CuSr2F6 (No. 64)
functional: r2SCAN meta-GGA
square root of the per-axis mean-square displacement (MSD) of Sr at 298 K: 0.087 angstrom
square root of the per-axis mean-square displacement (MSD) of Cu at 298 K: 0.095 angstrom
square root of the per-axis mean-square displacement (MSD) of F at 298 K: 0.131 angstrom

V2Mg3O8 (No. 166)
functional: r2SCAN meta-GGA
square root of the per-axis mean-square displacement (MSD) of Mg at 298 K: 0.078 angstrom
square root of the per-axis mean-square displacement (MSD) of V at 298 K: 0.061 angstrom
square root of the per-axis mean-square displacement (MSD) of O at 298 K: 0.077 angstrom

BaMg4Si3 (P4/mmm)
functional: r2SCAN meta-GGA
square root of the per-axis mean-square displacement (MSD) of Ba at 298 K: 0.092 angstrom
square root of the per-axis mean-square displacement (MSD) of Mg at 298 K: 0.097 angstrom
square root of the per-axis mean-square displacement (MSD) of Si at 298 K: 0.086 angstrom

AlBa2H7 (No. 15)
functional: r2SCAN meta-GGA
square root of the per-axis mean-square displacement (MSD) of Ba at 298 K: 0.105 angstrom
square root of the per-axis mean-square displacement (MSD) of Al at 298 K: 0.103 angstrom
square root of the per-axis mean-square displacement (MSD) of H at 298 K: 0.169 angstrom